DFT results

LaAg2Sn2 (space group I4/mmm) | DFT (r2SCAN) | computed band gap with spin-orbit coupling 0.00 eV
MgZn7Se8 (space group F-43m), Ti replacing Mg (Ti(Mg)), at the chemical potential limit most favorable to the defect | r2SCAN with HSE06 band edges (remark: further charges may be stable) | formation energy with Fermi level at valence band top (charge +2) -1.38 eV | formation energy with Fermi level at valence band top (charge +1) -0.59 eV | formation energy with Fermi level at valence band top (charge 0) 1.03 eV
B20 iron germanide (space group P213), single gallium impurity atom | DFT (r2SCAN) (remark: it replaces Ge) | heat of solution at saturation -0.08 eV | change of volume 0.5 Å³ per solute atom
Ba4CoFeN4 (space group P63/m) | DFT (r2SCAN) | volume 23 Å³/atom
Mg2Ir2Ge (space group Immm) | DFT (r2SCAN) | quadrupole coupling size (Ge) 110 MHz | highest NQR line (Ge) 18.0 MHz
Mg14SnSi (space group P-6m2) | DFT (r2SCAN) | reflectance (450 nm) 85 % | reflectance (550 nm) 85 % | reflectance (633 nm) 85 % | reflectance (650 nm) 85 %
W3Al8 (space group C2/m) | DFT (r2SCAN) | states at the Fermi level per eV per atom of its element (W 5d) 0.12 | states at the Fermi level per eV per atom of its element (Al 3p) 0.027
γ-magnesium orthogermanate, vacancy on the O sublattice (V(O)) | hybrid DFT (HSE06) (remark: further charges may be stable) | transition level above valence band (+2/+1) 2.23 eV | transition level below conduction band (+2/+1) 2.99 eV | transition level above valence band (+1/0) 2.51 eV | transition level below conduction band (+1/0) 2.71 eV